- Cu₃GeO₁₀P₂ (space group P2₁/m), neutral V_O, 4f site (0.11, 0.07, 0.83), under O-rich conditions: DFT (r2SCAN) formation enthalpy 3.25 eV
- WS₂/Mo₀.₅W₀.₅Se₂ heterobilayer: r²SCAN+rVV10 with HSE06 band edges (remark: this method failed a lab check: barrier for holes) valence-band edge of the bottom layer above that of the top layer 0.400 eV
- Cs3(P2O2F10)(PF6) (space group P-1): r²SCAN+rVV10 magnetic moment 0.00 Bohr magnetons per atom
- SbYZr (space group P4/nmm): r²SCAN+rVV10 magnetic moment 0.17 Bohr magnetons per atom
- BF₃H₃N (space group Pbca): r²SCAN+rVV10 average Bader charge of B 2.47 e, average Bader charge of N -1.36 e, average Bader charge of H 0.49 e, average Bader charge of F -0.86 e
- SrCaZnAsP (space group Cmc21), electrons: HSE06 + SOC S at carrier concentration 1e+18 cm⁻³ and T = 600 K -487 μV/K, S at carrier concentration 1e+19 cm⁻³ and T = 600 K -292 μV/K, S at carrier concentration 1e+20 cm⁻³ and T = 600 K -124 μV/K
- ScNb4Mn5 (space group P4/mmm): DFT (r2SCAN) Sc 3d electron count per atom (filled states) 2.0, occupied Sc 3d band center relative to the Fermi level -1.32 eV, Nb 4d electron count per atom (filled states) 4.3, occupied Nb 4d band center relative to the Fermi level -2.73 eV, Mn 3d electron count per atom (filled states) 5.8, occupied Mn 3d band center relative to the Fermi level -2.26 eV
- CoNi₂ (space group Immm): DFT (r2SCAN) magnitude of CQ(Ni) 0.658 MHz, highest-frequency Ni NQR line 0.333 MHz
- (100) CuGaPd surface (space group I4mm), t_film = 7.7 Å: WC electronic density of states near the Fermi level (within about 0.2 eV) 0.497 states/eV per atom
- TiNb3Ga2N2 (space group P3m1): DFT (r2SCAN) Ga 4p electron count per atom (filled states) 2.1, occupied Ga 4p band center relative to the Fermi level -3.38 eV, N 2p electron count per atom (filled states) 4.0, occupied N 2p band center relative to the Fermi level -6.11 eV
- PdZrTe2 (space group P3m1): r²SCAN+rVV10 shifted to the HSE06 gap computed absorption threshold measured from the band-gap energy 0.64 eV, photon energy at which the direct absorption coefficient reaches 10 μm⁻¹ 1.81 eV, α_dir(589 nm) 19 per μm, ideal PCE at 0.5 μm absorber thickness (direct transitions only) 9.3 %
- BiClI₂Zn₃ (space group Pm): hybrid DFT (HSE06) conduction-band effective mass 0.14 m_0
- Al₂KRbSn₂ (space group P4mm): DFT (r2SCAN) Sn 5s electron count per atom (filled states) 1.4, occupied Sn 5s band center relative to the Fermi level -6.92 eV, Sn 5p electron count per atom (filled states) 3.2, occupied Sn 5p band center relative to the Fermi level -2.15 eV
- RaCuFeCmO5 (space group P4mm): hybrid DFT (HSE06) max abs(mCm) within atomic spheres 6.52 Bohr magnetons, maximum absolute site-projected moment within Fe spheres 3.75 Bohr magnetons, maximum absolute site-projected moment within Cu spheres 0.68 Bohr magnetons, maximum absolute site-projected moment within O spheres 0.24 Bohr magnetons
- Al₄Au₄Mg₃ (space group Immm): DFT (r2SCAN) electronic density of states N(EF) with SO coupling 0.30 per eV per atom
- Fe₅O₈Zn (space group F4̄3m): DFT (r2SCAN) μ_0M_s 1.10 T, P(EF) -100 % [measured: Zn0.5Fe2.5O4 (alloy, spinel, Fd-3m): saturation moment per atom 0.829 μB]
- CI₂Lu₂ (space group P3̄m1): r²SCAN+rVV10 rate of change of the band gap with pressure -66.1 meV/GPa, computed V(dE_g/dV) 2.33 eV, computed derivative of the smallest direct gap with respect to ln V 1.04 eV, bulk modulus 35.3 GPa
- Ba₆Ni₂O₉ (space group Pmmm): DFT (r2SCAN) (remark: the magnetic order is undecided) magnetic moment 0.12 Bohr magnetons per atom
- C4H10O (space group P1): r²SCAN+rVV10 shortest H–O distance 0.98 Å, shortest C–H distance 1.09 Å
- O₂RbSc (space group P6₃/mmc), at 600 kelvin: DFT (r2SCAN) lattice thermal conductivity 4.3 W/(m K), isotopically pure lattice thermal conductivity 4.3 W/(m K), phonon thermal conductivity κph in grains of size 100 nm 3.5 W/(m K), lattice contribution to the thermal diffusivity 1.6 mm²/s, CV 2.70 MJ/(m³ K), heat-capacity-weighted mean anharmonic linewidth relative to frequency (%) 5.6
- C9H9NO5S (space group P-1): r²SCAN+rVV10 C 2p electron count per atom (filled states) 2.8, carbon 2p band centre (filled states only, valence band top at zero) -4.80 eV, H 1s electron count per atom (filled states) 0.6, hydrogen 1s band centre (filled states only, valence band top at zero) -5.90 eV, O 2p electron count per atom (filled states) 4.8, oxygen 2p band centre (filled states only, valence band top at zero) -3.19 eV
- amorphous SrTiO3, interstitial Cl, mean over sites, Fermi level at the valence band's top, against Cl2 molecules: hybrid DFT (HSE06) (remark: this method failed its lab check; a learned potential made the glass) defect formation energy (q = +1) -1.04 eV, defect formation energy (q = 0) 0.91 eV, defect formation energy (q = -1) 2.09 eV
- Co₂Pt (space group Cmcm): DFT (r2SCAN) on-site magnetic moment m_Co 2.07 Bohr magnetons, on-site magnetic moment m_Pt 0.38 Bohr magnetons
- Cu2CdSnSe3S (space group Cm): r²SCAN+rVV10 cell volume per atom 23.3 Å3/atom
- FNb₂O₇Sb (space group Cmmm), n-type conduction: r²SCAN + SOC max. power factor/τ (Seebeck magnitude ≥ 100 μV/K, T = 300 K) 14 ×10¹⁰ W/(m K² s)
- Cr2Zn2Al7 (space group C2/m): DFT (r2SCAN) second-order elastic constant C44 61.6 GPa, second-order elastic constant C55 52.3 GPa, second-order elastic constant C66 85.5 GPa, second-order elastic constant C15 -5.5 GPa, second-order elastic constant C25 1.6 GPa, second-order elastic constant C35 -1.5 GPa
- KAg2SbS4 (space group I-42m), on the r2SCAN+rVV10 structure: LC-ωPBE computed minimum vertical gap between the valence and conduction bands 6.91 eV
- C₂GaPTa₄ (space group P6̄m2): DFT (r2SCAN) mean Ta Bader volume 12.8 Å^3, mean Ga Bader volume 19.2 Å^3, mean C Bader volume 11.4 Å^3, mean P Bader volume 17.6 Å^3
- ordered In₀.₁₂₅Ga₀.₈₇₅N (space group Cm), V_Ga, 2a site at x = 0.09, y = 0, z = 0.67, in equilibrium with the competing phases the host would decompose into: r²SCAN with HSE06 band edges (remark: further charges may be stable) defect formation energy of the +3 charge state for EF at the valence band edge 3.96 eV, defect formation energy of the +2 charge state for EF at the valence band edge 4.70 eV, defect formation energy of the +1 charge state for EF at the valence band edge 5.40 eV, defect formation energy of the 0 charge state for EF at the valence band edge 6.95 eV, defect formation energy of the -1 charge state for EF at the valence band edge 7.52 eV, defect formation energy of the -2 charge state for EF at the valence band edge 9.27 eV
- AlHgSeTe₃Tl (space group P1): DFT-PBEsol cell volume per atom 31.6 Å3/atom
- KPuS₂ (space group R3̄m): r²SCAN+rVV10 convex hull distance ΔE_hull 0.0 meV atom⁻¹, atomization energy per atom 4.67 eV atom⁻¹, density 5.38 g cm⁻³, DFT+SOC formation energy -1.957 eV atom⁻¹
- Sr2IrO4 (space group I4/mmm): DFT (r2SCAN) colour parameter L* 42, CIE a* -5, b* (CIELAB color) -5, chroma (C*ab) 7